Simulation summary

Q: What does r2SCAN give for As4 Ba3 Si2 [#15]?
A: The unit-cell volume (36 atoms) is 1106 Å³.

Task: estimate the r2SCAN result for Ti2NbAl5 [P4/mmm].
Answer: unit-cell volume 127.1 Å³ and number of formula units Z 1

Task: estimate the LDA result for As1 B1 In1 Sb1 [#25].
Answer: unit-cell volume (Z = 1) 88.50 Å³

Task: estimate the PET-OMat-S (machine-learned potential) result for Ga1 In4 N5 [#160].
Answer: unit-cell volume (hexagonal axes) 457.1 Å³ and number of formula units Z 3

Q: What does PBEsol give for Be3 Cd1 S3 Se1 [#25]?
A: The unit-cell volume is 137.6 Å³ and the number of formula units Z is 1.

Q: What does PET-MAD-S 1.6 (machine-learned potential) give for Zn4Cd2Te5Se [Cm]?
A: The unit-cell volume (Z = 2) is 710.2 Å³.

Q: What does RPBE give for CsCl-type ErAu?
A: The unit-cell volume is 46.84 Å³ and the number of formula units Z is 1.

Q: What does r2SCAN+rVV10 give for O4 Pb1 Sn1 Zn4 [#1]?
A: The unit-cell volume is 310.6 Å³ and the number of atoms in the cell is 20.

Q: What does r2SCAN+rVV10 give for Ag3 Al1 B8 [#191]?
A: The unit-cell volume (12 atoms) is 119.9 Å³ and the volume per atom is 9.990 Å³.

Task: estimate the PBE result for Al2 As1 P1 [#1].
Answer: unit-cell volume 177.2 Å³ and number of atoms in the cell 8

Task: estimate the LDA result for Al4 As5 Sc1 [#82].
Answer: unit-cell volume (20 atoms) 468.2 Å³ and volume per atom 23.41 Å³

Q: What does PBEsol give for Ag2 O3 [#43]?
A: The unit-cell volume (40 atoms) is 495.3 Å³.

Q: What does EAM (force field) give for Al1 Au1 Cu2 [#216]?
A: The unit-cell volume (Z = 4) is 229.6 Å³ and the volume per atom is 14.35 Å³.

Q: What does r2SCAN give for C3 Cd2 Mg1 N6 [#12]?
A: The unit-cell volume is 298.4 Å³ and the number of formula units Z is 2.

Q: What does MACE-MPA-0 (machine-learned potential) give for Ag1 Gd1 Si1 [#189]?
A: The unit-cell volume (9 atoms) is 186.5 Å³.

Q: What does MACE-MPA-0 (machine-learned potential) give for rock-salt NbC [#225]?
A: The unit-cell volume is 91.26 Å³, the number of formula units Z is 4 and the volume per atom is 11.41 Å³.

Task: estimate the PBEsol result for Ru2 Ta1 W1 [#47].
Answer: unit-cell volume 60.42 Å³, number of atoms in the cell 4 and volume per atom 15.11 Å³

Task: estimate the r2SCAN result for Cu1 N1 S1 Sr2 [#123].
Answer: unit-cell volume 101.6 Å³, number of formula units Z 1 and volume per atom 20.33 Å³

Task: estimate the HSE06 result for Br3 Cs2 I1 [#8].
Answer: unit-cell volume 619.8 Å³ and number of formula units Z 2

Q: What does r2SCAN give for Ag1 Ba1 Bi1 [#194]?
A: The unit-cell volume (Z = 2) is 201.1 Å³.

Q: What does r2SCAN give for K2TaNbO6 [Cm]?
A: The unit-cell volume (20 atoms) is 257.0 Å³.

Task: estimate the MACE-MPA-0 (machine-learned potential) result for YCo3AlSi [P-6m2].
Answer: unit-cell volume 84.82 Å³ and number of atoms in the cell 6

Task: estimate the BEEF-vdW result for Co2FeSi [Fm-3m].
Answer: unit-cell volume (16 atoms) 180.3 Å³

Task: estimate the CHGNet 0.3.0 (machine-learned potential) result for Li1 O2 Ti1 [#160].
Answer: unit-cell volume (hexagonal axes) 114.3 Å³ and number of formula units Z 3

Task: estimate the revTPSS result for Fe1 La1 Si1 [#129].
Answer: unit-cell volume (6 atoms) 116.4 Å³

Q: What does rev-vdW-DF2 give for Ni2 S1 Se2 [#166]?
A: The unit-cell volume (hexagonal axes) is 240.8 Å³ and the number of atoms in the cell is 15.

Q: What does r2SCAN give for A15 Ti3Pd?
A: The unit-cell volume (8 atoms) is 128.5 Å³ and the volume per atom is 16.06 Å³.

Task: estimate the PBEsol result for Ga1 N4 Sc1 Y2 [#65].
Answer: unit-cell volume 202.6 Å³ and number of formula units Z 2

Q: What does r2SCAN+U+rVV10 give for CuCo4O5 [P-1]?
A: The unit-cell volume (Z = 1) is 95.50 Å³.

Task: estimate the r2SCAN result for La2Fe3Al9 [C2/c].
Answer: unit-cell volume (Z = 4) 978.9 Å³

Task: estimate the r2SCAN+rVV10 result for I [#139].
Answer: unit-cell volume (2 atoms) 76.59 Å³ and volume per atom 38.29 Å³

Task: estimate the rev-vdW-DF2 result for As2 Pb4 S5 Te2 [#166].
Answer: unit-cell volume (hexagonal axes, 39 atoms) 1018 Å³